1. RuCu₂Al₃ (P3̄m1): LAK unit cell volume 80.21 Å³, number of formula units Z 1
2. SrNi₁₀Sb₆ (Pnma): r²SCAN unit cell volume 1161 Å³, number of formula units Z 4
3. SnGa2GeP4 (Fmm2): rMS-RPBEl unit cell volume 694.0 Å³, number of formula units Z 4
4. ordered Mg₀.₅Hg₀.₅SnS₂ (P2/m): GGA-PBEsol unit cell volume (8 atoms) 171.1 Å³, volume per atom 21.38 Å³
5. CSi₃ (R3̄m): r²SCAN unit cell volume (hexagonal axes, Z = 3) 184.0 Å³
6. SrPbHg2F8 (I-4m2): r²SCAN unit cell volume (24 atoms) 369.8 Å³
7. MgGa₂ (Fd3̄m): r²SCAN unit cell volume (24 atoms) 440.0 Å³
8. NaBiSn₂O₆ (Imm2): GGA-PBEsol unit cell volume (20 atoms) 256.2 Å³
9. Kr (P63/mmc): CHGNet 0.3.0+D3(BJ) (machine-learned potential) unit cell volume 109.8 Å³, number of atoms in the cell 2
10. Sc₃Zr (Pmmn): LDA unit cell volume (8 atoms) 177.1 Å³
11. cesium diuranate (C2/m): r2SCAN+U unit cell volume (Z = 2) 437.6 Å³
12. Ga₃AsO₆ (R3m): r2SCAN+rVV10 unit cell volume (hexagonal axes) 355.8 Å³, number of atoms in the cell 30, volume per atom 11.86 Å³